Computed values

1. LaInS₃ in Pnma, orthorhombic, H interstitial, in the growth that favours it most: r2SCAN with HSE06 band edges formation energy with Fermi level at valence band top (charge +1) 0.10 eV, formation energy with Fermi level at valence band top (charge -1) 3.36 eV
2. Sr₂MgSbAs in Cmc2₁, orthorhombic: r2SCAN + spin-orbit coupling undoped conductivity over relaxation time (600 K) 6e-05 ×10¹⁸ per Ω m s, undoped conductivity over relaxation time (900 K) 0.0048 ×10¹⁸ per Ω m s
3. TiPt₂Se₃Te₃ in P3m1, trigonal: LDA (remark: doubtful: it includes the strain energy of another functional's geometry) energy of formation -0.48 eV/atom
4. La2Te4O11 in C2/c: r²SCAN elastic constant (C44) 33.9 GPa, elastic constant (C55) 35.4 GPa, elastic constant (C66) 38.9 GPa, elastic constant (C15) -15.3 GPa, elastic constant (C25) -11.0 GPa, elastic constant (C35) -17.4 GPa
5. TiCuAl(11-20) slab in P-6m2, hexagonal, 6.3 Å film: r²SCAN density of states within about 0.2 eV of the Fermi level 0.912 states/eV per atom
6. Ba₃(BO₃)(PO₄) in P6₃mc, hexagonal: r²SCAN (remark: without LO-TO splitting) top optical phonon 1196 cm-1
7. BaAuSn3 in I4mm: HSE06 (remark: without LO-TO splitting) top optical phonon 168 cm-1
8. Cs₂MnF₅ in P4/mmm, tetragonal: r2SCAN+U shifted to the HSE06 gap refractive index at long wavelengths 1.47, electronic permittivity 2.17, refractive index at 589 nm 1.48, birefringence at long wavelengths 0.036, birefringence at 589 nm 0.038, Abbe number 65
9. AlCrF₆(0001) slab in R-3, rhombohedral, terminated by a half layer of Cr, with 3 F beneath: r2SCAN+U outer atoms move out from slab middle (Cr) -2.06 Å
10. ordered Mg₀.₂₅Zn₀.₇₅F₂ in Immm, orthorhombic: LDA theoretical band gap 3.87 eV
11. Sr₂Pt₄Ga₃As in P-4m2, tetragonal: r²SCAN interband ε2 (0.5 eV) 58, interband ε2 (0.75 eV) 44, interband ε2 (1 eV) 30, interband ε2 (1.25 eV) 29, interband ε2 (1.5 eV) 34, interband ε2 (2 eV) 15
12. Ge₄SSe₂Te in Pm, monoclinic, +3% shear strain between [010] and [100]: rev-vdW-DF2 mean distance to the nearest neighbour 2.554 Å, shortest distance from S to its first shell of neighbours 2.421 Å, longest distance from S to its first shell of neighbours 2.537 Å